Calculated properties

| Formula | Space group | Theory | Theoretical Eg^SOC [eV] |
|---|---|---|---|
| Nb1 Ni5 Pt2 | Pbam | r2SCAN | 0.00 |